Compound & Space group & Method & Result \\
\hline
Sr2CaZn3 & P4/mmm & DFT-r2SCAN & electrons per atom (filled shells, Zn 3d) 10; band centre from the Fermi level (filled shells, Zn 3d) -7.19 eV \\
C$_{26}$H$_{30}$Cu$_2$N$_4$O$_{10}$ & P$\bar{1}$ & r²SCAN+rVV10 & electrons per atom (filled shells, N 2p) 3.6; band centre from the valence band top (filled shells, N 2p) -5.17 eV; electrons per atom (filled shells, H 1s) 0.7; band centre from the valence band top (filled shells, H 1s) -5.63 eV; electrons per atom (filled shells, Cu 3d) 9.2; band centre from the valence band top (filled shells, Cu 3d) -2.19 eV \\
Zr2V2FeCo & Amm2 & DFT-r2SCAN & electrons per atom (filled shells, Co 3d) 7.8; band centre from the Fermi level (filled shells, Co 3d) -2.36 eV \\
Ca$_2$Ag$_2$In & Immm & DFT-r2SCAN & electrons per atom (filled shells, Ag 4d) 9.9; band centre from the Fermi level (filled shells, Ag 4d) -5.10 eV; electrons per atom (filled shells, In 5s) 1.6; band centre from the Fermi level (filled shells, In 5s) -5.48 eV; electrons per atom (filled shells, In 5p) 3.4; band centre from the Fermi level (filled shells, In 5p) -1.66 eV \\
Mg$_3$WRh$_4$ & P4/mmm & DFT-r2SCAN & electrons per atom (filled shells, W 5d) 4.8; band centre from the Fermi level (filled shells, W 5d) -3.21 eV; electrons per atom (filled shells, Rh 4d) 8.7; band centre from the Fermi level (filled shells, Rh 4d) -2.46 eV \\
BaMg$_3$Sn$_2$ & C2/m & DFT-r2SCAN & electrons per atom (filled shells, Ba 5p) 6.0; band centre from the Fermi level (filled shells, Ba 5p) -14.30 eV; electrons per atom (filled shells, Sn 5s) 1.7; band centre from the Fermi level (filled shells, Sn 5s) -7.51 eV; electrons per atom (filled shells, Sn 5p) 4.2; band centre from the Fermi level (filled shells, Sn 5p) -2.27 eV \\
AcCdPO & P4/nmm & DFT-r2SCAN & electrons per atom (filled shells, P 3p) 4.3; band centre from the valence band top (filled shells, P 3p) -2.10 eV; electrons per atom (filled shells, O 2p) 4.6; band centre from the valence band top (filled shells, O 2p) -3.13 eV \\
Cs2Po & Fm-3m & r²SCAN+rVV10 & electrons per atom (filled shells, Cs 5p) 6.0; band centre from the valence band top (filled shells, Cs 5p) -8.70 eV; electrons per atom (filled shells, Po 6p) 5.3; band centre from the valence band top (filled shells, Po 6p) -0.28 eV \\
LaScIr$_2$Al & I$\bar{4}$m2 & DFT-r2SCAN & electrons per atom (filled shells, Ir 5d) 8.1; band centre from the Fermi level (filled shells, Ir 5d) -2.78 eV; electrons per atom (filled shells, Al 3p) 2.1; band centre from the Fermi level (filled shells, Al 3p) -3.21 eV \\
Sc3SnC & Pm-3m & DFT-r2SCAN & electrons per atom (filled shells, Sc 3d) 1.8; band centre from the Fermi level (filled shells, Sc 3d) -2.48 eV; electrons per atom (filled shells, Sn 5s) 1.4; band centre from the Fermi level (filled shells, Sn 5s) -8.17 eV; electrons per atom (filled shells, Sn 5p) 3.4; band centre from the Fermi level (filled shells, Sn 5p) -2.81 eV \\
CoNi$_5$ & Amm2 & DFT-r2SCAN & electrons per atom (filled shells, Co 3d) 7.7; band centre from the Fermi level (filled shells, Co 3d) -3.16 eV; electrons per atom (filled shells, Ni 3d) 8.8; band centre from the Fermi level (filled shells, Ni 3d) -2.40 eV \\
Cu3O2(AsO4) & Cmc21 & DFT-r2SCAN & electrons per atom (filled shells, Cu 3d) 9.1; band centre from the valence band top (filled shells, Cu 3d) -2.36 eV; electrons per atom (filled shells, As 4s) 0.6; band centre from the valence band top (filled shells, As 4s) -9.51 eV; electrons per atom (filled shells, As 4p) 1.2; band centre from the valence band top (filled shells, As 4p) -5.63 eV \\